Computed values

r2SCAN+U gives double perovskite Sm₂CoMnO₆ (remark: 4f moments left out) a net spin moment of 0.60 Bohr magnetons per atom.

DFT-r2SCAN predicts that Ca3(CN2)S2 (space group P63/mmc) has a computed smallest direct band-gap energy Eg,dir of 3.31 eV.

GLLB-SC gives Na₂TlAgF₆ (space group R3, No. 146) a computed minimum direct gap minus fundamental gap from GLLB-SC of 0.04 eV.

DFT-r2SCAN predicts that Cs₄Pb₅ (space group I4, No. 79) has a theoretical density of 5.55 g/cm³, a formation energy ΔEcp relative to the most competing phases of 49 meV/atom and a cohesive energy per atom of 2.20 eV atom⁻¹.

PBEsol with the coupling to phonons predicts that ThAu2Al2 (space group P4/nmm) has a Sommerfeld coefficient of 6.32 mJ/(mol K²).

HSE06+D3 predicts that CsSbO₂ (space group P2₁/m, No. 11) has a ΔHf of -1.50 eV atom⁻¹.

rev-vdW-DF2 predicts that Te substituting for Se (site 1 of 3) in Hf2SSe3 (space group Pm) (1 in 12) has a substitution energy E_sub of 0.88 eV.

PBEsol, harmonic predicts that NiTeSe (space group C2/m, No. 12) has a lowest zone-centre optic phonon wavenumber calculated with PBEsol (negative when imaginary) of 72 cm^-1, a highest zone-centre vibrational frequency in PBEsol neglecting LO–TO splitting of 247 cm^-1, a lowest cell-doubling zone-boundary phonon frequency from PBEsol (imaginary frequencies given as negative) of 35 cm^-1, a PBEsol minimum phonon frequency ω_min (negative if imaginary, otherwise set to 0) of 0 cm^-1, an ω_max (PBEsol phonons) of 250 cm^-1 and a PBEsol mean phonon frequency ⟨ω⟩ of 150 cm^-1.

r2SCAN with the coupling to phonons predicts that Zr2Nb3Se (space group P4/nmm) has a r2SCAN Sommerfeld coefficient of 31.66 mJ/(mol K²).

DFT-PBEsol gives Zr₂CuZn (space group Fm3̄m, No. 225) a volume of 17.3 Å^3/atom.

DFT-r2SCAN predicts that ordered Ba₀.₂₅Sr₀.₇₅S (space group I4/mmm, No. 139) has a net spin moment of 0.00 Bohr magnetons per atom.

DFT-PBEsol predicts that α-Sn (space group Fd-3m) (-1.6% uniaxial strain along [110]) has a bulk modulus B of 44 GPa. When unstrained Sn (α (diamond cubic), Fd-3m) is measured, the bulk modulus is 42.6 GPa.

r2SCAN predicts that ZnTe, doped with 10^17 cm⁻³ As, grown at 1000 °C with anion share 0.95 has a log10 of the hole concentration in cm⁻³ of 19.38, an acceptor binding energy of 0.0447 eV, a log10 of the solid solubility limit in atoms/cm³ of 19.20 and a dopant chemical potential relative to saturation of -0.575 eV.

DFT-HSE06 gives BaLuO(BO3) (space group P-6) a computed smallest direct band-gap energy Eg,dir of 5.34 eV.

LDA (VWN) predicts that HfTaVC2 (space group R3m) has a density of electronic states g(E) within roughly 0.2 eV on either side of the Fermi level of 0.408 states/eV per atom.

DFT-r2SCAN predicts that Rb₂Pd₃Se₄ (space group Fddd, No. 70) has a volume of 27.4 Å^3/atom.

DFT-HSE06 predicts that lead borophosphate (PbBPO₅) (space group P3₁21, No. 152) has a net spin moment of 0.00 Bohr magnetons per atom.

DFT-r2SCAN predicts that germanium tetrafluoride (GeF₄) (space group I4̄3m, No. 217) has a ΔHf of -2.53 eV atom⁻¹.

r2SCAN+U predicts that Sr₃Ni₂O₆ (space group I4/mmm, No. 139) has a computed energy gap of 0.00 eV.

DFT-HSE06 gives Ce₂HfO₆ (space group I4/mmm, No. 139) a computed smallest direct band-gap energy Eg,dir of 3.63 eV.

DFT-r2SCAN gives RhIrPt (space group I4mm) a ΔHf of -0.02 eV atom⁻¹.

PET-OMAD-S (machine-learned potential) predicts that ordered Sc₀.₅Ga₀.₅N (space group R3̄m, No. 166) (remark: without LO-TO splitting) has a highest-frequency Γ mode without LO–TO splitting of 628 cm^-1.

a fit to the RPA's screening (on r2SCAN's bands) gives cubic magnesium silicide an inverse screening length of 1.13 Å⁻¹.

self-consistent phonons (a learned potential corrected by r2SCAN, on DFT's structure as the potential relaxed it when warm) predicts that Y₂WSiO₈ (space group I4̄, No. 82) (temperature: 300) has a static frequency of the softest supercell mode at 300 K from SCPH with an r2SCAN-corrected MLIP of -19 cm^-1, a SCPH static frequency of the lowest cell-doubling phonon at 300 K with an r2SCAN-corrected MLIP of -19 cm^-1, a static ω(Γ) of the lowest optical branch at T = 300 K (SCPH, ML potential corrected to r2SCAN) of 80 cm^-1, a lowest optical phonon frequency at q = 0 in the static limit, if the mode is polar, at 300 K from SCPH with a machine-learned potential corrected to r2SCAN of 80 cm^-1, a degree of anharmonicity at 300 K (SCPH, machine-learned potential corrected to r2SCAN) of 0.24 and an equilibrium volume at 300 K (SCPH, r2SCAN-corrected MLIP) of 11.73 Å^3/atom.